formula  space group  theory  result
In2Ga4AsN5  Cm  DFT-PBE  unit-cell volume 357.0 Å³; number of formula units Z 2
RhNi3  Pm-3m  DFT-PBEsol  unit cell volume (4 atoms) 45.15 Å³
InSnO3Br  Pmmm  SevenNet-0 (machine-learned potential)  cell volume (Z = 1) 99.40 Å³
Sr2PtAuZn2Si4  C222  vdW-DF  volume of the conventional unit cell (20 atoms) 406.2 Å³
Ti6PtSn2  P-62m  HSEsol  volume of the unit cell 156.6 Å³; number of formula units Z 1
NbRhCu4  F-43m  DFT-r2SCAN  volume of the unit cell (24 atoms) 303.8 Å³
SrPt  Pm-3m  DFT-r2SCAN  volume of the unit cell (Z = 1) 48.98 Å³
FeTaTe4  P2/m  DFT (LDA)  cell volume V (6 atoms) 142.4 Å³; volume per atom 23.73 Å³
Zr4AuGaN2  P-6m2  MACE-MPA-0 (machine-learned potential)  unit cell volume 131.5 Å³; number of formula units Z 1; volume per atom 16.43 Å³
Ni3IrO5  Pm  r2SCAN+U  conventional cell volume 698.4 Å³; number of atoms in the cell 72
Ta2TiC3  Immm  DFT-r2SCAN  cell volume V 130.1 Å³; number of atoms in the cell 12
BeAlB2  P6mm  DFT-r2SCAN  volume of the unit cell (Z = 1) 39.64 Å³; volume per atom 9.910 Å³